hexagonal Ni₆YSi₄ in P-6m2 by r2SCAN -> elastic tensor component C11 287 GPa, elastic tensor component C12 148 GPa, elastic tensor component C13 125 GPa, elastic tensor component C33 307 GPa, elastic tensor component C44 88.4 GPa
cubic AlZnCuSc in F-43m by r2SCAN -> elastic tensor component C11 152 GPa, elastic tensor component C12 85.3 GPa, elastic tensor component C44 79.6 GPa
Mg4Rh3Ag in R-3m by r2SCAN -> elastic tensor component C11 197 GPa, elastic tensor component C12 77.2 GPa, elastic tensor component C13 63.9 GPa, elastic tensor component C33 211 GPa, elastic tensor component C44 49.2 GPa, elastic tensor component C14 -13.5 GPa
cubic strontium manganite by r²SCAN+U -> elastic tensor component C11 345 GPa, elastic tensor component C12 111 GPa, elastic tensor component C44 137 GPa
monoclinic In₂Pd₄Sr₃ in C2/m by r2SCAN -> elastic tensor component C46 3.5 GPa
monoclinic ammonium metaarsenite in P2₁/c by r²SCAN+rVV10 -> elastic tensor component C44 20.7 GPa, elastic tensor component C55 16.2 GPa, elastic tensor component C66 16.2 GPa, elastic tensor component C15 11.0 GPa, elastic tensor component C25 3.3 GPa, elastic tensor component C35 12.0 GPa
hexagonal GaSrAsO in P6₃mc by r2SCAN -> elastic tensor component C11 133 GPa, elastic tensor component C12 48.0 GPa, elastic tensor component C13 34.9 GPa, elastic tensor component C33 96.3 GPa, elastic tensor component C44 34.9 GPa
orthorhombic AuPd₅ in Cmmm by r2SCAN -> elastic tensor component C11 214 GPa, elastic tensor component C12 158 GPa, elastic tensor component C13 158 GPa, elastic tensor component C22 211 GPa, elastic tensor component C23 165 GPa, elastic tensor component C33 211 GPa
orthorhombic AlLaBa₂Se₅ in Cmc2₁ by r²SCAN+rVV10 -> elastic tensor component C44 15.7 GPa, elastic tensor component C55 33.8 GPa, elastic tensor component C66 23.7 GPa
SeS2 in C2 by r²SCAN+rVV10 and r²SCAN -> elastic tensor component C44 8.6 GPa, elastic tensor component C55 23.9 GPa, elastic tensor component C66 3.4 GPa, elastic tensor component C15 -9.9 GPa, elastic tensor component C25 2.1 GPa, elastic tensor component C35 -32.9 GPa
monoclinic Pd₂Ni₂Zr₂HfAs₄ in Pm by r2SCAN -> elastic tensor component C44 67.3 GPa, elastic tensor component C55 56.9 GPa, elastic tensor component C66 73.1 GPa, elastic tensor component C15 0.2 GPa, elastic tensor component C25 0.2 GPa, elastic tensor component C35 -9.1 GPa
orthorhombic GaPd₂Tb in Pnma by r2SCAN -> elastic tensor component C11 138 GPa, elastic tensor component C12 114 GPa, elastic tensor component C13 95.2 GPa, elastic tensor component C22 198 GPa, elastic tensor component C23 86.9 GPa, elastic tensor component C33 157 GPa
monoclinic ordered Ba₀.₇₅Ca₀.₂₅Te in P2/c by r²SCAN+rVV10 -> elastic tensor component C11 59.6 GPa, elastic tensor component C12 17.9 GPa, elastic tensor component C13 25.5 GPa, elastic tensor component C22 59.0 GPa, elastic tensor component C23 25.5 GPa, elastic tensor component C33 51.2 GPa
tetragonal AlCuZr₂ in P4/mmm by r2SCAN -> elastic tensor component C11 160 GPa, elastic tensor component C12 76.8 GPa, elastic tensor component C13 101 GPa, elastic tensor component C33 165 GPa, elastic tensor component C44 70.4 GPa, elastic tensor component C66 56.4 GPa
monoclinic InNdBaO₄ in P2₁/c by r2SCAN -> elastic tensor component C46 0.3 GPa
orthorhombic FeWB₂ in Amm2 by r2SCAN -> elastic tensor component C44 180 GPa, elastic tensor component C55 182 GPa, elastic tensor component C66 232 GPa